We ran PET-OMAD-S (machine-learned potential) on ordered Sn$_{0.2}$Si$_{0.4}$Ge$_{0.4}$ (Cm) and found that its lowest zone-center optical phonon frequency (negative if imaginary) is 49.80 cm-1. When Re6AlGe (Pm-3) is calculated with HSE06, the lowest zone-center optical phonon frequency (negative if imaginary) is 29.76 cm-1. When Cs3ClI2 (P-3m1) is calculated with r²SCAN, the lowest zone-center optical phonon frequency (negative if imaginary) is 34.95 cm-1. We ran PBEsol on dhcp Pd (P63/mmc) and found that its lowest zone-center optical phonon frequency (negative if imaginary) is 56.62 cm-1. We ran MACE-MPA-0 (machine-learned potential) on La$_2$AlGe (Amm2) and found that its lowest zone-center optical phonon frequency (negative if imaginary) is 68.87 cm-1. We ran r²SCAN on NaScSTe (Cc) and found that its lowest zone-center optical phonon frequency (negative if imaginary) is 51.45 cm-1, its mean electronic dielectric constant ε$_∞$ is 6.311 and its zero-frequency electronic refractive index (directional average) is 2.512. When Sc3Sn (P63/mmc) is calculated with r²SCAN, the lowest zone-center optical phonon frequency (negative if imaginary) is 106.8 cm-1. When CaAl$_2$GaSi (I4mm) is calculated with PBEsol, the lowest zone-center optical phonon frequency (negative if imaginary) is 100.9 cm-1. We ran HISS on CuAl (Pm$\bar{3}$m) (+0.8% biaxial strain in the (001) plane) and found that its lowest zone-center optical phonon frequency (negative if imaginary) is 247.2 cm-1. When In$_2$Al$_5$As$_4$P$_3$ (R3m) is calculated with PET-OMat-S (machine-learned potential), the lowest zone-center optical phonon frequency (negative if imaginary) is 33.67 cm-1. When La$_2$RuTe (R$\bar{3}$m) is calculated with PET-OMat-S (machine-learned potential), the lowest zone-center optical phonon frequency (negative if imaginary) is -67.66 cm-1. When AgCuSb (F$\bar{4}$3m) (-4.5% biaxial strain in the (001) plane, other dimensions held) is calculated with HSE06, the lowest zone-center optical phonon frequency (negative if imaginary) is 118.0 cm-1. When AlB2-type ScB$_2$ (+1.6% biaxial strain in the (0001) plane) is calculated with HSE12s, the lowest zone-center optical phonon frequency (negative if imaginary) is 416.0 cm-1. When In4BiSb2Se (I-42m) (-1% biaxial strain in the (100) plane) is calculated with PBEsol, the lowest zone-center optical phonon frequency (negative if imaginary) is 27.65 cm-1. When ScAlO3 (R-3c) is calculated with MACE-MPA-0+D3(BJ) (machine-learned potential), the lowest zone-center optical phonon frequency (negative if imaginary) is -219.3 cm-1. When ordered Ta$_{0.5}$Nb$_{0.5}$WC (P3m1) is calculated with MACE-MPA-0 (machine-learned potential), the lowest zone-center optical phonon frequency (negative if imaginary) is 52.42 cm-1. We ran PBEsol on hexagonal LiO (+1.5% shear strain between [0001] and [11-20]) and found that its lowest zone-center optical phonon frequency (negative if imaginary) is 129.4 cm-1, its mean electronic dielectric constant ε$_∞$ is 3.159 and its zero-frequency electronic refractive index (directional average) is 1.777. We ran SevenNet-l3i5 (machine-learned potential) on Ta$_3$W$_2$Ni (P4/mmm) and found that its lowest zone-center optical phonon frequency (negative if imaginary) is 67.63 cm-1. We ran optPBE-vdW on ordered Ba$_{0.5}$Sr$_{0.5}$S$_{0.5}$Te$_{0.5}$ (R3m) and found that its lowest zone-center optical phonon frequency (negative if imaginary) is 77.82 cm-1. We ran PBEsol+D3(BJ) on IO$_2$F (Cc) (+2% biaxial strain in the (010) plane) (remark: doubtful: this method may have relaxed the cell to another structure than the given one) and found that its lowest zone-center optical phonon frequency (negative if imaginary) is 74.02 cm-1. We ran BLYP on AlNbO$_4$ (F$\bar{4}$3m) and found that its lowest zone-center optical phonon frequency (negative if imaginary) is 54.69 cm-1. When T′-La$_2$CuO$_4$ (I4/mmm) (-1.5% biaxial strain in the (100) plane) is calculated with PBEsol, the lowest zone-center optical phonon frequency (negative if imaginary) is 125.1 cm-1. We ran PET-OMAD-S (machine-learned potential) on BaAg$_2$SiS$_3$Se (P1) and found that its lowest zone-center optical phonon frequency (negative if imaginary) is 44.22 cm-1. We ran EAM (force field) on Ti2Ag (I4/mmm) and found that its lowest zone-center optical phonon frequency (negative if imaginary) is 111.7 cm-1.